First-principles data

Cr1 K2 Se4 Zn2 in C2/m, monoclinic | r2SCAN+rVV10 | unit cell volume (Z = 2): 438.5 Å³ | volume per atom: 24.36 Å³
YVO4 in I41/amd | DFT (PBEsol) | unit cell volume: 315.6 Å³ | number of formula units Z: 4
Ce1 Cr6 S8 in R-3, rhombohedral | r2SCAN meta-GGA | unit cell volume (hexagonal axes, 45 atoms): 828.5 Å³ | volume per atom: 18.41 Å³
B1 H4 Li1 in F-43m, cubic | DFT (PBE) | unit cell volume: 201.8 Å³ | number of atoms in the cell: 24
AlBO3 in C2/c | r2SCAN+rVV10 | unit cell volume: 297.6 Å³ | number of formula units Z: 8
Fe2 Si2 Sr1 in I4/mmm, tetragonal | r2SCAN meta-GGA | unit cell volume: 177.7 Å³ | number of atoms in the cell: 10
O5 Pb2 Te1 in C2/c, monoclinic | r2SCAN meta-GGA | unit cell volume: 474.9 Å³ | number of formula units Z: 4
Br6 Pb2 Sn1 in I4/mmm, tetragonal | r2SCAN+rVV10 | unit cell volume (Z = 2): 580.3 Å³
ordered Sn0.5Ge0.5 in P21/m, monoclinic | r2SCAN meta-GGA | unit cell volume: 229.9 Å³ | number of atoms in the cell: 8
As2 Fe3 Mn2 Ni1 in Amm2, orthorhombic | r2SCAN meta-GGA | unit cell volume (16 atoms): 219.4 Å³ | volume per atom: 13.71 Å³
HfZr2Ni2Rh2As4 in Pm | r2SCAN meta-GGA | unit cell volume (11 atoms): 183.9 Å³
Au4 La1 Pt2 in I4/mmm, tetragonal | r2SCAN meta-GGA | unit cell volume: 268.2 Å³ | number of atoms in the cell: 14 | volume per atom: 19.16 Å³
In1 Li1 Se1 Sn1 Te3 in P1, triclinic | DFT (PBEsol) | unit cell volume (7 atoms): 222.1 Å³ | volume per atom: 31.73 Å³
Pd6ZnSi in I4/mmm | r2SCAN meta-GGA | unit cell volume (16 atoms): 228.0 Å³
elpasolite Cs2LiYCl6 | optB88-vdW | unit cell volume: 1134 Å³ | number of formula units Z: 4
Ge1 Ru4 Si3 Sr2 in Amm2, orthorhombic | r2SCAN meta-GGA | unit cell volume: 371.6 Å³ | number of formula units Z: 2
Kr in P63/mmc, hexagonal | rVV10 | unit cell volume (2 atoms): 84.52 Å³ | volume per atom: 42.26 Å³
Cr1 Na1 Se2 in R-3m, rhombohedral | DFT (PBEsol) | unit cell volume (hexagonal axes, 12 atoms): 241.9 Å³
Ge2 Sb1 Sc1 Te5 in P3m1, trigonal | rVV10 | unit cell volume (Z = 1): 274.7 Å³
YFe5 in P6/mmm | SevenNet-0 (machine-learned potential) | unit cell volume (Z = 1): 86.25 Å³
cubic CaVO3 | HSE06 hybrid DFT | unit cell volume (5 atoms): 53.46 Å³ | volume per atom: 10.69 Å³
Cd1 Mg1 O4 Zn2 in Pm, monoclinic | DFT (PBEsol) | unit cell volume: 103.0 Å³ | number of formula units Z: 1 | volume per atom: 12.87 Å³
LiMoN2 in R-3m | DFT (PBEsol) | unit cell volume (hexagonal axes): 113.5 Å³ | number of atoms in the cell: 12
Nb2 Sn1 in I4/mmm, tetragonal | r2SCAN+SOC | unit cell volume (6 atoms): 114.8 Å³
Ni2GaAl2 in P3m1 | DFT (PBE) | unit cell volume (Z = 1): 69.76 Å³
Ag1 Ba4 Ni1 O8 in Cmmm, orthorhombic | SevenNet-0 (machine-learned potential) | unit cell volume: 452.3 Å³ | number of formula units Z: 2
As1 Ga1 In1 P1 in R3m, rhombohedral | vdW-DF | unit cell volume (hexagonal axes): 321.2 Å³ | number of formula units Z: 3 | volume per atom: 26.77 Å³
Ag6 Al2 O9 Si2 in P1, triclinic | r2SCAN meta-GGA | unit cell volume: 267.3 Å³ | number of formula units Z: 1
In5Bi2Te in I4/mcm | r2SCAN+rVV10 | unit cell volume: 911.4 Å³ | number of atoms in the cell: 32 | volume per atom: 28.48 Å³
NaCl-type LaSe | vdW-DF | unit cell volume: 241.9 Å³ | number of atoms in the cell: 8
Al8 Ir1 Pt4 Rh1 in P2/m, monoclinic | SG4 | unit cell volume: 210.0 Å³ | number of atoms in the cell: 14
S1 Se3 Zr2 in Pmn21, orthorhombic | rVV10 | unit cell volume: 308.7 Å³ | number of formula units Z: 2